Simulation summary

## intermetallic K3Ba2CaBi3 (Imm2, No. 44)
PBE results
conventional cell volume: 844.6 Å³
number of formula units Z: 2

## intermetallic ScHfNi4 (F-43m, No. 216)
PBEsol results
unit cell volume: 317.7 Å³
number of atoms in the cell: 24

## Zn2Hg2SSe3 (P3m1, No. 156)
r2SCAN+D3(BJ) results
cell volume: 197.6 Å³
number of atoms in the cell: 8
volume per atom: 24.71 Å³

## intermetallic TiMg (Pm-3m, No. 221)
EAM (force field) results
cell volume V: 39.30 Å³
number of atoms in the cell: 2
volume per atom: 19.65 Å³

## K3ScBr6 (potassium scandium bromide) (P2_1/c, No. 14)
r2SCAN+rVV10 results
conventional cell volume: 658.8 Å³
number of formula units Z: 2
volume per atom: 32.94 Å³

## intermetallic Co2Sn3Pb (Fmm2, No. 42)
HISS+SOC results
unit cell volume: 429.6 Å³
number of atoms in the cell: 24
volume per atom: 17.90 Å³

## AuAlO2 (gold aluminum oxide) (R-3m, No. 166)
r²SCAN results
unit-cell volume (hexagonal axes): 133.6 Å³
number of atoms in the cell: 12

## Tl2CdGeSe4 (I-42m)
rev-vdW-DF2 results
unit cell volume (Z = 2): 447.3 Å³

## ZrSi3C4 (P3m1, No. 156)
PBEsol results
volume of the unit cell: 93.79 Å³
number of atoms in the cell: 8
volume per atom: 11.72 Å³

## BaNb2O4 (Cmm2)
r2SCANh results
unit cell volume (28 atoms): 397.6 Å³
volume per atom: 14.20 Å³

## Ga2AlSb3 (gallium aluminum antimonide) (Imm2, No. 44)
PBE results
volume of the conventional unit cell (Z = 2): 360.5 Å³
volume per atom: 30.04 Å³

## zirconium(IV) silicate (ZrSiO4) (P-42_1m, No. 113)
rigid-ion Morse (force field) results
unit-cell volume (12 atoms): 126.2 Å³

## Ge3H12GaN (R3m)
HSE06+D3 results
unit cell volume (hexagonal axes): 657.2 Å³
number of formula units Z: 3

## SrPbZr2O6 (strontium lead zirconium oxide) (Pmm2, No. 25)
MACE-MPA-0 (machine-learned potential) results
unit cell volume (10 atoms): 150.6 Å³

## Sr3AsSb (Pmmn, No. 59)
r²SCAN results
unit cell volume: 357.6 Å³
number of formula units Z: 2

## intermetallic Y2ScNiZn2 (P2/m, No. 10)
PBEsol results
cell volume: 116.8 Å³
number of atoms in the cell: 6